Computed values

Crystal, Space group, experiment, Functional, Remark, Result
BiAuO2, P21/m, -, r²SCAN, -, ion-clamped dielectric constant 6.70; ionic permittivity 20.1; index of refraction 2.59; n_max − n_min 0.185; sub-bandgap reflectance 0.196; electronic polarizability 11.0 Å³ per formula unit
O₅Sc₂Sr₂, C2/m, -, HSE06, -, ion-clamped dielectric constant 3.52; index of refraction 1.87; n_max − n_min 0.050; sub-bandgap reflectance 0.093; electronic polarizability 14.4 Å³ per formula unit
KTaO3, Pm-3m, electronic permittivity 4.592, r2SCANh, -, ion-clamped dielectric constant 4.61
BaO₉S₃, P2₁, -, r²SCAN, -, ion-clamped dielectric constant 2.44; ionic permittivity 3.94; index of refraction 1.56; n_max − n_min 0.056; sub-bandgap reflectance 0.048; electronic polarizability 15.9 Å³ per formula unit
Co₂O₃Rb₂, Pnma, -, r2SCAN+U and HSE06, has imaginary modes, ion-clamped dielectric constant 3.25; index of refraction 1.80; n_max − n_min 0.263; sub-bandgap reflectance 0.082; electronic polarizability 14.6 Å³ per formula unit; highest longitudinal-optic (LO) polar mode frequency 764 cm^-1
MgS2O7, P-1, -, HSE06, -, ion-clamped dielectric constant 2.20; index of refraction 1.48; n_max − n_min 0.036; sub-bandgap reflectance 0.038; electronic polarizability 9.19 Å³ per formula unit
Ba3CrTi2O9, C2/m, -, HSE06, -, ion-clamped dielectric constant 5.85; index of refraction 2.42; n_max − n_min 0.114; sub-bandgap reflectance 0.172; electronic polarizability 27.8 Å³ per formula unit
bixbyite In₂O₃, -, "electronic permittivity 4.5, refractive index 2.08 (cubic, Tl2O3 type, at 589.3 nm)", HSE06, -, ion-clamped dielectric constant 4.04; index of refraction 2.01; n_max − n_min 0.000; sub-bandgap reflectance 0.113; electronic polarizability 7.87 Å³ per formula unit
Se₂Si, I4̄2d, -, r2SCAN and r2SCAN+rVV10, -, ion-clamped dielectric constant 5.98; ionic permittivity 2.12; index of refraction 2.45; n_max − n_min 0.023; sub-bandgap reflectance 0.176; electronic polarizability 11.4 Å³ per formula unit
ZnP4, P41212, -, HSE06, -, ion-clamped dielectric constant 11.6; index of refraction 3.40; n_max − n_min 0.039; sub-bandgap reflectance 0.298; electronic polarizability 17.0 Å³ per formula unit
chalcopyrite AsGa₂P, I4̄2d, -, r²SCAN, -, ion-clamped dielectric constant 10.3; ionic permittivity 2.01; index of refraction 3.21; n_max − n_min 0.003; sub-bandgap reflectance 0.276; electronic polarizability 15.5 Å³ per formula unit
CoNd₂O₁₄S₂Te₂, P1̄, -, r2SCAN+U and HSE06, -, ion-clamped dielectric constant 3.14; ionic permittivity 4.94; index of refraction 1.77; n_max − n_min 0.106; sub-bandgap reflectance 0.078; electronic polarizability 30.3 Å³ per formula unit
Mg3Co2O7, Cmc21, -, HSE06, -, ion-clamped dielectric constant 7.48; index of refraction 2.74; n_max − n_min 0.299; sub-bandgap reflectance 0.216; electronic polarizability 17.9 Å³ per formula unit
In₂S₅, Cc, -, HSE06, -, ion-clamped dielectric constant 6.15; index of refraction 2.48; n_max − n_min 0.180; sub-bandgap reflectance 0.181; electronic polarizability 24.9 Å³ per formula unit
CaCrLaMoO₆, Pc, -, HSE06, -, ion-clamped dielectric constant 5.38; index of refraction 2.32; n_max − n_min 0.081; sub-bandgap reflectance 0.158; electronic polarizability 17.0 Å³ per formula unit
In5As3S3, Pmm2, -, r2SCAN and r2SCAN+rVV10, -, ion-clamped dielectric constant 8.14; ionic permittivity 4.52; index of refraction 2.85; n_max − n_min 0.186; sub-bandgap reflectance 0.231; electronic polarizability 51.7 Å³ per formula unit
Al₂O₁₂Si₄, P1̄, -, r2SCAN and r2SCAN+rVV10, -, ion-clamped dielectric constant 2.41; ionic permittivity 2.27; index of refraction 1.55; n_max − n_min 0.016; sub-bandgap reflectance 0.047; electronic polarizability 16.4 Å³ per formula unit
CuIn4AlSe8, P-42m, -, r2SCAN and r2SCAN+rVV10, -, ion-clamped dielectric constant 7.63; ionic permittivity 3.58; index of refraction 2.76; n_max − n_min 0.026; sub-bandgap reflectance 0.219; electronic polarizability 61.8 Å³ per formula unit
YBiS3, P21/m, -, HSE06, -, ion-clamped dielectric constant 6.82; index of refraction 2.61; n_max − n_min 0.489; sub-bandgap reflectance 0.199; electronic polarizability 20.3 Å³ per formula unit
Ca2BiO2(AsO4), Cmc21, -, r²SCAN, -, ion-clamped dielectric constant 3.54; ionic permittivity 8.20; index of refraction 1.88; n_max − n_min 0.133; sub-bandgap reflectance 0.094; electronic polarizability 16.1 Å³ per formula unit
HfZr3O8, I-42m, -, r²SCAN, -, ion-clamped dielectric constant 4.99; ionic permittivity 58.6; index of refraction 2.23; n_max − n_min 0.126; sub-bandgap reflectance 0.145; electronic polarizability 18.4 Å³ per formula unit
Ba₃O₆Ru, C2/m, -, HSE06, -, ion-clamped dielectric constant 5.03; index of refraction 2.24; n_max − n_min 0.086; sub-bandgap reflectance 0.147; electronic polarizability 22.8 Å³ per formula unit
Mn₄O₇, P1̄, -, HSE06, -, ion-clamped dielectric constant 8.37; index of refraction 2.89; n_max − n_min 0.336; sub-bandgap reflectance 0.236; electronic polarizability 18.7 Å³ per formula unit
F₅KNaNbO, Pna2₁, -, r²SCAN, -, ion-clamped dielectric constant 2.12; ionic permittivity 3.45; index of refraction 1.46; n_max − n_min 0.039; sub-bandgap reflectance 0.035; electronic polarizability 9.23 Å³ per formula unit